compound & space group & theory & result \\
\hline
CuIrF6 & P-1 & r²SCAN+U & cell volume V (8 atoms) 98.00 Å³ \\
AuSi & Imma & r2SCAN & cell volume V (8 atoms) 215.4 Å³ \\
orthorhombic copper germanate & - & rev-vdW-DF2 & cell volume V (Z = 2) 121.1 Å³ \\
InAlBi₂ & P-4m2 & PBEsol & cell volume V 279.0 Å³; number of atoms in the cell 8 \\
Tl₃Bi₂SbTe₆ & C2/m & r²SCAN+rVV10 & cell volume V (24 atoms) 821.3 Å³; volume per atom 34.22 Å³ \\
CsNaTe2 & I4/mcm & r²SCAN+rVV10 & cell volume V (16 atoms) 660.2 Å³ \\
Cs8Ag3AuBi4 & C2/m & r2SCAN & cell volume V (Z = 2) 1422 Å³ \\
GdAlNb₂O₆ & Ima2 & r2SCAN & cell volume V 471.6 Å³; number of atoms in the cell 40 \\
Rb₄B₄Se₅S₇ & P1 & r2SCAN & cell volume V (20 atoms) 506.0 Å³ \\
In₅Al₂GaP₃Sb₅ & Pm & PBEsol & cell volume V 461.1 Å³; number of formula units Z 1; volume per atom 28.82 Å³ \\
SiAsH & R-3 & r2SCAN & cell volume V (hexagonal axes) 970.4 Å³; number of formula units Z 18 \\
Cu₃Al₂InSe₆ & C2 & HSE06+D3(BJ) & cell volume V 493.2 Å³; number of formula units Z 2 \\
NaLi3Be2S4 & Cm & PET-MAD-S 1.6 (machine-learned potential) & cell volume V (20 atoms) 314.7 Å³ \\
cubic niobium monocarbide & - & r2SCAN & cell volume V (8 atoms) 89.75 Å³; volume per atom 11.22 Å³ \\
KTO & Pm-3m & PBEsol & cell volume V 63.57 Å³; number of formula units Z 1 \\
Sr₂LaBiO₆ & P2₁ & PBE & cell volume V (Z = 2) 324.8 Å³ \\
LiAgCuMg₄In₂AlS₁₀ & P1 & r2SCAN & cell volume V (Z = 1) 441.4 Å³ \\
Ta₆Fe₈Ni₈Ge₇ & Fm-3m & PBE & cell volume V 1498 Å³; number of atoms in the cell 116 \\
ThCr2Si2-type BaCo₂As₂ & I4/mmm & r2SCAN & cell volume V (10 atoms) 197.6 Å³ \\
Lu₃NbO₇ & Cmcm & HSE06 & cell volume V 555.5 Å³; number of atoms in the cell 44 \\
LaMg₂Ge & P4/mmm & r2SCAN & cell volume V 99.24 Å³; number of atoms in the cell 4 \\
W₂Ge & P-31m & LDA & cell volume V (9 atoms) 160.6 Å³ \\
CuAgB₂C₂ & P-3m1 & rev-vdW-DF2 & cell volume V (6 atoms) 59.21 Å³ \\
SrCa₃Zn₈ & P3m1 & r2SCAN & cell volume V 241.7 Å³; number of atoms in the cell 12 \\
YScSbAsO8 & I-4m2 & PBEsol & cell volume V (Z = 2) 311.1 Å³ \\
Cs₂CdGeTe₄ & I-42m & PET-MAD-S 1.6 (machine-learned potential) & cell volume V 625.6 Å³; number of formula units Z 2 \\
MgPbSSe & P3m1 & r2SCAN & cell volume V (Z = 1) 121.9 Å³ \\
CN & Pnnm & LDA & cell volume V 49.00 Å³; number of atoms in the cell 8 \\
Fe₃Al₈ & C2/c & r2SCAN & cell volume V (Z = 4) 596.2 Å³; volume per atom 13.55 Å³ \\
K₅TlBr₆ & C2/m & r²SCAN+rVV10 & cell volume V 843.8 Å³; number of formula units Z 2 \\
CoPtAl₆ & Cm & PBEsol & cell volume V (16 atoms) 239.5 Å³ \\
Mo3Si5Ge & C2 & HSE06 & cell volume V (18 atoms) 242.0 Å³ \\